Calculated properties

compound & space group & system & functional & remark & E_f [eV] \\
\hline
Cu3 In1 O2 & No. 166 & neutral Cu vacancy (V_Cu), 24-atom simulation cell, with respect to the elemental phases & MACE-MPA-0 (machine-learned potential) & - & -0.17 \\
Mn3Co2Ni7 & P2/m & neutral Ni vacancy (site 4 of 5), 24-atom cell, from the pure elements & SevenNet-0 (machine-learned potential) & - & 1.09 \\
CoAgAl2 & P4/mmm & neutral Ag vacancy, 32-atom cell, from the pure elements & MACE-MPA-0 (machine-learned potential) & - & 0.60 \\
silicon & - & neutral interstitial Si (Siᵢ), 32-atom simulation cell, with respect to the elemental phases & DFT-PBE & - & 3.74 \\
tetragonal silver indium sulfide & - & neutral In-on-Ag antisite (In_Ag), 32-atom simulation cell, with respect to the elemental phases & DFT-PBEsol & - & 0.93 \\
Ag1 Mo3 & No. 10 & neutral N interstitial (Nᵢ), Mo-rich case, periodic cell with 24 atoms & PET-MAD-S 1.6 (machine-learned potential) & - & -0.07 \\
ordered In₀.₅Ga₀.₅AlO₃ & No. 8 & neutral In-on-Al antisite (In_Al) (site 2 of 2), 30-atom simulation cell, with respect to the elemental phases & WC & doubtful: it includes the strain energy of another functional's geometry & 4.59 \\
Au1 Cr1 S2 & No. 166 & neutral Au vacancy (V_Au), 28-atom simulation cell, with respect to the elemental phases & DFT-PBE & - & 0.63 \\
Mn1 O4 Sr2 & No. 139 & neutral O vacancy (V_O), at the O-rich extreme & r2SCAN+U & - & 2.38 \\
wurtzite cadmium sulfide & No. 186 & neutral F interstitial (Fᵢ), Cd-rich case, periodic cell with 36 atoms & revPBE+D3(BJ) & doubtful: it includes the strain energy of another functional's geometry & -1.13 \\
C2 Co2 La1 & No. 139 & neutral C vacancy (V_C), 25-atom simulation cell, with respect to the elemental phases & DFT-PBE & doubtful: it includes the strain energy of another functional's geometry & 0.46 \\
As3 Se1 Zr2 & No. 99 & neutral Zr vacancy (V_Zr) (next to 8 As and 1 Se), 24-atom simulation cell, with respect to the elemental phases & DFT-PBEsol & - & 4.41 \\